| formula | symmetry | functional | result |
|---|---|---|---|
| Cr3RuRh6 | P21/m | r²SCAN | Cr–Rh nearest-neighbor distance 2.62 Å; NN Ru–Ru separation 2.64 Å |
| Ba2Pt4Zn3Sn | P-4m2 | r²SCAN | Pt–Zn nearest-neighbor distance 2.59 Å; Pt–Sn nearest-neighbor distance 2.66 Å; Ba–Pt nearest-neighbor distance 3.37 Å |
| La3MgSn12 | P4/mmm | r²SCAN | Mg–Sn nearest-neighbor distance 3.24 Å; NN Sn–Sn separation 3.24 Å; La–Sn nearest-neighbor distance 3.35 Å |
| Ba2ScRhO6 | Fm-3m | r²SCAN | Rh–O nearest-neighbor distance 1.97 Å; Sc–O nearest-neighbor distance 2.10 Å; Ba–O nearest-neighbor distance 2.87 Å |
| YSc2Mg5 | I4/mmm | r²SCAN | Sc–Mg nearest-neighbor distance 3.07 Å; NN Mg–Mg separation 3.18 Å; Y–Mg nearest-neighbor distance 3.18 Å |
| Cu2PtGa | Pmmn | r²SCAN | NN Cu–Cu separation 2.53 Å; Pt–Ga nearest-neighbor distance 2.60 Å |
| CrRh2Pt | P4/mmm | r²SCAN | Cr–Rh nearest-neighbor distance 2.70 Å; Rh–Pt nearest-neighbor distance 2.70 Å |
| GdRuO4 | C2/c | r²SCAN | Ru–O nearest-neighbor distance 1.85 Å; Gd–O nearest-neighbor distance 2.27 Å |
| Ti2Fe5AlB2 | P4/mbm | r²SCAN | Fe–B nearest-neighbor distance 2.06 Å; Ti–B nearest-neighbor distance 2.42 Å; Fe–Al nearest-neighbor distance 2.46 Å |
| Ta3Au | P4/mmm | r²SCAN | NN Ta–Ta separation 2.82 Å; Ta–Au nearest-neighbor distance 2.88 Å |
| Na8EuSn6 | P21/m | r²SCAN | NN Sn–Sn separation 2.83 Å; Na–Sn nearest-neighbor distance 3.09 Å; Eu–Sn nearest-neighbor distance 3.46 Å |
| ZnMn3F8 | C222 | r²SCAN+U | Zn–F nearest-neighbor distance 2.03 Å; Mn–F nearest-neighbor distance 2.11 Å |
| Y2PtSi3 | P6/mmm | r²SCAN | NN Si–Si separation 2.33 Å; Pt–Si nearest-neighbor distance 2.35 Å; Y–Si nearest-neighbor distance 3.11 Å; Y–Pt nearest-neighbor distance 3.12 Å |
| NiPd2Ga8 | C2/m | r²SCAN | Ni–Ga nearest-neighbor distance 2.34 Å; Pd–Ga nearest-neighbor distance 2.54 Å |
| Na4TlBr5 | Immm | r²SCAN+rVV10 | Na–Br nearest-neighbor distance 2.90 Å; Tl–Br nearest-neighbor distance 3.08 Å |
| MnTiO3 | R-3c | r²SCAN+U | Ti–O nearest-neighbor distance 1.96 Å; Mn–O nearest-neighbor distance 2.06 Å |
| InPuCl4 | C2/c | r²SCAN+U | Pu–Cl nearest-neighbor distance 2.69 Å; In–Cl nearest-neighbor distance 2.94 Å |
| MoSi2-type HfPd2 | - | r²SCAN | Hf–Pd nearest-neighbor distance 2.79 Å |
| YCrRh4Ga2 | P4/mmm | r²SCAN | Cr–Rh nearest-neighbor distance 2.61 Å; Rh–Ga nearest-neighbor distance 2.61 Å; Y–Rh nearest-neighbor distance 2.78 Å |
| IrPd2Pt | P4mm | r²SCAN | Ir–Pd nearest-neighbor distance 2.72 Å; Ir–Pt nearest-neighbor distance 2.72 Å; NN Pd–Pd separation 2.76 Å |
| PdAg5Au4 | P4/mmm | r²SCAN | Pd–Ag nearest-neighbor distance 2.81 Å; NN Ag–Ag separation 2.89 Å; NN Au–Au separation 2.89 Å |
| CdMnCr4Se8 | F-43m | r²SCAN | Mn–Se nearest-neighbor distance 2.53 Å; Cr–Se nearest-neighbor distance 2.54 Å; Cd–Se nearest-neighbor distance 2.59 Å |
| Rh3IrPt12 | P4/mmm | r²SCAN | Ir–Pt nearest-neighbor distance 2.76 Å; NN Pt–Pt separation 2.76 Å; Rh–Pt nearest-neighbor distance 2.76 Å |
| Fe5Si3 | P63/mcm | r²SCAN | Fe–Si nearest-neighbor distance 2.33 Å; NN Fe–Fe separation 2.34 Å |
| HgGaAlS4 | I-4 | r²SCAN | Al–S nearest-neighbor distance 2.26 Å; Ga–S nearest-neighbor distance 2.29 Å; Hg–S nearest-neighbor distance 2.56 Å |
| RbNaIn4 | P6/mmm | r²SCAN | NN In–In separation 2.91 Å; Na–In nearest-neighbor distance 3.35 Å; Rb–In nearest-neighbor distance 3.98 Å |
| RhPtCuZn | F-43m | r²SCAN | Pt–Cu nearest-neighbor distance 2.59 Å; Pt–Zn nearest-neighbor distance 2.59 Å; Rh–Cu nearest-neighbor distance 2.59 Å |
| MgCuAuAl | F-43m | r²SCAN | Cu–Al nearest-neighbor distance 2.71 Å; Mg–Au nearest-neighbor distance 2.71 Å; Mg–Cu nearest-neighbor distance 2.71 Å |
| Ti6SnSb | Pm-3 | r²SCAN | NN Ti–Ti separation 2.61 Å; Ti–Sn nearest-neighbor distance 2.93 Å; Ti–Sb nearest-neighbor distance 2.94 Å |
| YbMnF7 | P21 | r²SCAN+U | Mn–F nearest-neighbor distance 1.79 Å; Yb–F nearest-neighbor distance 2.11 Å |
| PBr5 | Pbcm | r²SCAN+rVV10 | P–Br nearest-neighbor distance 2.17 Å; NN Br–Br separation 3.05 Å |
| Ag7PdF12 | R-3 | r²SCAN | Pd–F nearest-neighbor distance 1.95 Å; Ag–F nearest-neighbor distance 2.17 Å |